Calculated properties

We ran r2SCANh on tetragonal SrO [P4/nmm] and found that its net moment is 0.00 μB/atom.
When Li2MnF3 [P4/mmm] is calculated with HSE06, the net moment is 0.00 μB/atom.